DFT results

crystal; space group; functional; result
Tl2MnSnF6; R-3; r²SCAN+U; spacing between the uppermost valence band and the next one of like spin 0.41 eV
YbNa3Br6; C2, No. 5; r²SCAN+rVV10; spacing between the uppermost valence band and the next one of like spin 0.00 eV
CeFeI6; P-31m; r²SCAN+U+rVV10; spacing between the uppermost valence band and the next one of like spin 0.03 eV
UCaTlCl6; P-31c, No. 163; r²SCAN+U; "spacing between the uppermost valence band and the next one of like spin 0.00 eV; splitting between the highest spin-up and highest spin-down valence states 2.44 eV"
Fe4KRbS6; Amm2, No. 38; DFT (r2SCAN); spacing between the uppermost valence band and the next one of like spin 0.00 eV
CuNiGaF6; P-31c; r²SCAN+U; spacing between the uppermost valence band and the next one of like spin 0.00 eV
NiMg2Tl3F9; P-3m1, No. 164; r²SCAN+U; spacing between the uppermost valence band and the next one of like spin 0.00 eV
LiAc3Cr2O9; C2; r²SCAN+U; spacing between the uppermost valence band and the next one of like spin 0.01 eV
Li3VP2O8; P-1, No. 2; r²SCAN+U; spacing between the uppermost valence band and the next one of like spin 0.23 eV
BaSrMnS3; Pnma; r²SCAN+rVV10; spacing between the uppermost valence band and the next one of like spin 0.00 eV
OsNaKBr6; P-31c, No. 163; r²SCAN+rVV10; spacing between the uppermost valence band and the next one of like spin 0.01 eV
PuLiCsCl4; P2_1/m, No. 11; r²SCAN+rVV10; spacing between the uppermost valence band and the next one of like spin 0.00 eV
CrZnLa2O6; P-1, No. 2; r²SCAN+U; spacing between the uppermost valence band and the next one of like spin 0.01 eV
VPbK2Cl6; P-1, No. 2; r²SCAN+U+rVV10; spacing between the uppermost valence band and the next one of like spin 0.00 eV
AgFeC2O6; R-3, No. 148; r²SCAN+U; spacing between the uppermost valence band and the next one of like spin 0.00 eV
CaCrO3; C2/c; r²SCAN+U; spacing between the uppermost valence band and the next one of like spin 0.00 eV
MnNa5O4; Pmn2_1, No. 31; r²SCAN+U; spacing between the uppermost valence band and the next one of like spin 0.00 eV
KFeF4; Pnma; r²SCAN+U; spacing between the uppermost valence band and the next one of like spin 0.00 eV
SnMn2Na2S6; C2/m, No. 12; DFT (r2SCAN); spacing between the uppermost valence band and the next one of like spin 0.00 eV
ErCe2K3S6; C2/m, No. 12; r²SCAN+rVV10; "spacing between the uppermost valence band and the next one of like spin 0.00 eV; splitting between the highest spin-up and highest spin-down valence states 2.05 eV"
CrH2F2; C2/m, No. 12; r²SCAN+U+rVV10; spacing between the uppermost valence band and the next one of like spin 0.00 eV
Pu3TeCl7; P3m1; r²SCAN+rVV10; "spacing between the uppermost valence band and the next one of like spin 0.00 eV; splitting between the highest spin-up and highest spin-down valence states 0.94 eV"
TcRb2Br5F; I4mm, No. 107; r²SCAN+rVV10; spacing between the uppermost valence band and the next one of like spin 0.01 eV
Co2Sr2O5; C2, No. 5; r²SCAN+U; spacing between the uppermost valence band and the next one of like spin 0.27 eV